Simulation summary

Compound & Symmetry & Theory & Result \\
\hline
CaAgSe₂ & P4/mmm & WC & volume of the unit cell (4 atoms) 90.27 Å³; volume per atom 22.57 Å³ \\
La₂O₂Br & I4/mmm & r²SCAN+D3 & volume of the unit cell (Z = 2) 216.4 Å³; volume per atom 21.64 Å³ \\
Mo₅Si₂ & P1̄ & r²SCAN & volume of the unit cell (Z = 6) 611.1 Å³; volume per atom 14.55 Å³ \\
Ti5CN4 & R-3m & r²SCAN & volume of the unit cell (hexagonal axes) 288.3 Å³; number of atoms in the cell 30 \\